Computed values

triclinic SbSeOF₇ (#1), species: H2O / r²SCAN+D4 / −ΔE_rxn for H₂O uptake 1.09 eV per molecule / first-step gravimetric H₂O capacity 7.7 %
rhombohedral Hf₂LuN₂ (#166), species: H2O / r2SCAN / −ΔE_rxn for H₂O uptake 5.72 eV per molecule / first-step gravimetric H₂O capacity 0.8 %